Calculated properties

DFT (r2SCAN) run on tetragonal BiGa₂S₄ [No. 126] finished: volume of the unit cell = 698.6 Å³, number of atoms in the cell = 28
DFT (r2SCAN) run on monoclinic Ti₅Re₃OsPd [No. 6] finished: volume of the unit cell = 149.9 Å³, number of formula units Z = 1